According to optB88-vdW, NbV2CrN4 (space group Cmmm, #65) (remark: another spin order may be lower) has a magnetic moment per formula unit of 1.08 μB. At the DFT (PBEsol) level, MnCoNi2 (space group Pmmm, #47) shows a magnetic moment per formula unit of 0.00 μB. At the DFT (r2SCAN) level, LiTbMgHg4 (space group Amm2, #38) (remark: 4f moments left out) shows a magnetic moment per formula unit of 0.00 μB. At the optB86b-vdW level, Ta2NbS6 (space group P-31m, #162) shows a magnetic moment per formula unit of 0.00 μB. At the DFT (r2SCAN) level, Rh2Si (space group Pnma, #62) shows a magnetic moment per formula unit of 0.00 μB. At the DFT (r2SCAN) level, NaCrS (space group P4/nmm, #129) shows a magnetic moment per formula unit of 0.00 μB. At the DFT (r2SCAN) level, BaCu3Au2 (space group P6/mmm) shows a magnetic moment per formula unit of 0.00 μB. According to DFT (r2SCAN), Sr3P14 (space group P21/c) has a magnetic moment per formula unit of 0.00 μB. At the DFT (r2SCAN) level, LaPd4AuSi (space group P4/mmm, #123) shows a magnetic moment per formula unit of 0.00 μB. At the r²SCAN+rVV10 level, Pb2TaRuO6 (space group R-3, #148) (remark: another spin order may be lower) shows a magnetic moment per formula unit of 1.0 μB. At the DFT (r2SCAN) level, Ca2ZrCrC2N2 (space group P63/mmc) shows a magnetic moment per formula unit of 0.00 μB. At the DFT (PBE) level, Ca2MnCoO6 (space group P4/mmm, #123) (remark: another spin order may be lower) shows a magnetic moment per formula unit of 4.93 μB. According to r²SCAN+U, TiVO4 (space group C2221, #20) has a magnetic moment per formula unit of 1.00 μB. According to PBEsol+SOC, UPt2Ge2 (space group I4/mmm, #139) has a magnetic moment per formula unit of 0.00 μB. According to DFT (r2SCAN), BaPtZn (space group P63/mmc, #194) has a magnetic moment per formula unit of 0.00 μB. According to DFT (r2SCAN), Sr2YPtO6 (space group P21/c, #14) has a magnetic moment per formula unit of 1.0 μB. According to DFT (r2SCAN), Ce3Te4 (space group I-43d, #220) (remark: the magnetic order is undecided) has a magnetic moment per formula unit of 3.99 μB. At the r²SCAN+rVV10 level, Cs3KGe11Si12 (space group Pm-3n) shows a magnetic moment per formula unit of 0.00 μB. At the hybrid DFT (HSE06) level, SrLa3MgAlO8 (space group Amm2, #38) shows a magnetic moment per formula unit of 0.00 μB. At the DFT (r2SCAN) level, MgPtAu3ScO6 (space group P6322, #182) shows a magnetic moment per formula unit of 0.00 μB. According to hybrid DFT (HSE06), Hg2Ta2O7 (space group Fd-3m) has a magnetic moment per formula unit of 0.00 μB. According to r²SCAN+rVV10, Sr4N2IBr (space group R-3m, #166) has a magnetic moment per formula unit of 0.00 μB. According to DFT (r2SCAN), Zr2CoAuSn2 (space group I-42d) has a magnetic moment per formula unit of 0.00 μB. At the r²SCAN+rVV10 level, PbF3 (space group Cmme, #67) shows a magnetic moment per formula unit of 0.00 μB.